Calculated properties

r²SCAN run on HfCuIn (space group P63/mmc) finished: unit cell volume (Z = 2) = 108.9 Å³
r²SCAN run on rhombohedral Pt15Sc16RhO56 (space group R-3m, rhombohedral) finished: unit cell volume (hexagonal axes) = 2872 Å³, number of atoms in the cell = 264
LDA run on KPtO6I (space group P312) finished: unit cell volume (9 atoms) = 134.9 Å³, volume per atom = 14.99 Å³
PBEsol+D3 run on InAlN2 (space group R3m) finished: unit cell volume (hexagonal axes) = 154.3 Å³, number of formula units Z = 3
r²SCAN run on monoclinic Cs2Al2Se3S (space group Pm, monoclinic) finished: unit cell volume (8 atoms) = 300.9 Å³
PET-OMat-S (machine-learned potential) run on Ti3TaGa2C2 (space group P3m1) finished: unit cell volume = 111.8 Å³, number of formula units Z = 1
r²SCAN run on orthorhombic Ti2NiB3 (space group Cmcm, orthorhombic) finished: unit cell volume = 226.8 Å³, number of formula units Z = 4
PET-OMAD-S (machine-learned potential) run on Cu4Zn2Si2TeSe7 (space group P1) finished: unit cell volume = 341.8 Å³, number of atoms in the cell = 16
r²SCAN+rVV10 run on tetragonal BaSnSb2 (space group I4/mcm, tetragonal) finished: unit cell volume = 535.2 Å³, number of atoms in the cell = 16
r²SCAN run on tetragonal C3Si (space group P-4m2, tetragonal) finished: unit cell volume (Z = 1) = 32.00 Å³
HSE06 run on rhombohedral Ag5Pb (space group R32, rhombohedral) finished: unit cell volume (hexagonal axes, 18 atoms) = 348.3 Å³
GGA-PBE run on Mg2GeZnS4 (space group P4mm) finished: unit cell volume (Z = 1) = 145.4 Å³, volume per atom = 18.18 Å³
r²SCAN+rVV10 run on orthorhombic GeIr2O7 (space group Pnna, orthorhombic) finished: unit cell volume = 402.8 Å³, number of formula units Z = 4
r²SCAN run on BaSrTi2Se6 (space group C2) finished: unit cell volume = 520.0 Å³, number of atoms in the cell = 20
MACE-MPA-0 (machine-learned potential) run on cubic PdAgZnAl (space group F-43m, cubic) finished: unit cell volume = 244.9 Å³, number of formula units Z = 4, volume per atom = 15.31 Å³
r²SCAN run on monoclinic Mg3STe2 (space group C2/m, monoclinic) finished: unit cell volume = 559.2 Å³, number of formula units Z = 4